Within hybrid DFT (HSE06), Fr2Rb2CdSb2 [R-3m] is found to have a theoretical band gap of 1.02 eV.
Within OFR2, BaNi2As2 [C2/m] is found to have a density of states within about 0.2 eV of the Fermi level of 0.650 states/eV per atom.
Within DFT (r2SCAN), HfTiNb2O6N2 [P-1] is found to have a formation energy of -2.74 eV per atom.
Cu5Zn2Ga [I4/mmm] (+2.4% strain applied along the [110] axis) was studied in MACE-MPA-0 (machine-learned potential), where its energy relative to the unstrained cell equals 1.407 meV/atom and its uniaxial stress, positive in tension equals 1.316 GPa.
Interstitial H in LuScPd [I4122] was studied in DFT (r2SCAN), where its binding energy of one added H atom equals 0.83 eV, its volume that one added H atom takes up equals 0.2 Å³ and its change of the cell's net moment with one H atom added equals 0.00 μB.
Within PET-OMAD-S (machine-learned potential), Ga4BP4Sb [R3m] (pressure: 6 GPa) is found to have a lowest optical phonon at the zone centre (negative if imaginary) of 30.57 cm⁻¹.
Within r2SCAN+U+rVV10, LiMn3Br8 [R-3m] is found to have a log moment slope with log volume of 0.06 and a hydrostatic bulk modulus of 19.7 GPa.
Within DFT (r2SCAN), NbFeSn2 [I4mm] is found to have a field gradient Vzz (Nb) of 5.89 ×10²¹ V/m², a field gradient's asymmetry (Nb) of 0.45, a quadrupole coupling size (Nb) of 45.6 MHz, a highest NQR line (Nb) of 7.46 MHz, a field gradient Vzz (Fe) of -0.62 ×10²¹ V/m² and a field gradient's asymmetry (Fe) of 0.22.